Simulation summary

crystal & symmetry & method & result \\
\hline
SnGe & Pmna & rSCAN & unit-cell volume (8 atoms) 230.6 Å³; volume per atom 28.82 Å³ \\
tetragonal AlMg$_2$Y$_3$ & P4/mmm & SevenNet-l3i5 (machine-learned potential) & unit-cell volume 156.7 Å³; number of atoms in the cell 6 \\
Na3LiI4 & Pm-3m & PBEsol & conventional cell volume 250.3 Å³; number of formula units Z 1 \\
TaTiN2 & Pmc21 & r2SCAN & volume of the unit cell (8 atoms) 99.76 Å³; volume per atom 12.47 Å³ \\
tetragonal Ba$_2$Pb & P4/nmm & PBE & unit cell volume (Z = 2) 282.7 Å³ \\
monoclinic Cu$_2$NiS$_6$W & P2/c & r2SCAN+rVV10 & volume of the conventional unit cell (20 atoms) 334.2 Å³ \\
rhombohedral BiCd$_2$O$_6$Y & R3 & vdW-DF-cx & cell volume (hexagonal axes, 30 atoms) 423.9 Å³; volume per atom 14.13 Å³ \\
cubic Cu$_3$PaS$_4$ & P$\bar{4}$3m & r2SCAN & unit cell volume 187.4 Å³; number of atoms in the cell 8 \\
zircon-type thulium vanadate & - & r2SCAN & volume of the conventional unit cell (24 atoms) 307.0 Å³; volume per atom 12.79 Å³ \\
monoclinic MgSe$_4$TeZn$_4$ & Cm & PET-OMAD-S (machine-learned potential) & volume of the conventional unit cell 483.8 Å³; number of formula units Z 2 \\
tetragonal GePd$_4$Si & P4/mmm & HISS & unit cell volume 94.23 Å³; number of atoms in the cell 6 \\
tetragonal Al$_4$Ni$_2$Rh & I4/mmm & PBEsol & unit cell volume 191.4 Å³; number of atoms in the cell 14 \\
cubic Ca$_3$GaO & Pm$\bar{3}$m & LDA & volume of the conventional unit cell 101.5 Å³; number of formula units Z 1 \\
W2RhAl5 & P4/mmm & r2SCAN & conventional cell volume (8 atoms) 118.5 Å³ \\
rhombohedral Ag$_3$AuSeTe & R3 & HSE06 & volume of the unit cell (hexagonal axes) 438.6 Å³; number of atoms in the cell 18 \\
hexagonal SrI$_2$ (strontium iodide) & P$\bar{6}$2m & r2SCAN & cell volume 347.4 Å³; number of atoms in the cell 9; volume per atom 38.60 Å³ \\